First-principles data

Task: estimate the r2SCAN result for Mn₆CoIr (space group #38).
Answer: mean Bader basin volume (Mn) 12.3 Å³, mean Bader basin volume (Co) 14.2 Å³ and mean Bader basin volume (Ir) 21.0 Å³

Task: estimate the r2SCAN result for Sc6Zn23Si (space group Fm-3m).
Answer: mean Bader basin volume (Sc) 11.7 Å³, mean Bader basin volume (Zn) 16.1 Å³ and mean Bader basin volume (Si) 26.7 Å³

Q: What does r2SCAN give for Y₃FeAg (space group #11)?
A: The mean Bader basin volume (Y) is 20.8 Å³, the mean Bader basin volume (Fe) is 26.9 Å³ and the mean Bader basin volume (Ag) is 37.5 Å³.

Task: estimate the r2SCAN result for W₃Ru₃Pt₂ (space group #47).
Answer: mean Bader basin volume (W) 13.5 Å³, mean Bader basin volume (Ru) 14.3 Å³ and mean Bader basin volume (Pt) 17.0 Å³

Task: estimate the r2SCAN+rVV10 result for C₂H₇N₅O₄ (space group #14).
Answer: mean Bader basin volume (C) 6.0 Å³, mean Bader basin volume (H) 3.0 Å³, mean Bader basin volume (O) 15.0 Å³ and mean Bader basin volume (N) 12.2 Å³

Q: What does r2SCAN+rVV10 give for Cs3LiMg2Cl8 (space group P-3m1)?
A: The mean Bader basin volume (Cs) is 37.9 Å³, the mean Bader basin volume (Li) is 3.8 Å³, the mean Bader basin volume (Mg) is 5.9 Å³ and the mean Bader basin volume (Cl) is 36.4 Å³.

Task: estimate the r2SCAN result for Zr₃Ni₆Zn₂ (space group #229).
Answer: mean Bader basin volume (Zr) 16.0 Å³, mean Bader basin volume (Ni) 12.9 Å³ and mean Bader basin volume (Zn) 14.6 Å³

Q: What does r2SCAN+U+rVV10 give for CaMnSnBr₆ (space group #163)?
A: The mean Bader basin volume (Ca) is 13.6 Å³, the mean Bader basin volume (Mn) is 12.3 Å³, the mean Bader basin volume (Sn) is 23.8 Å³ and the mean Bader basin volume (Br) is 37.8 Å³.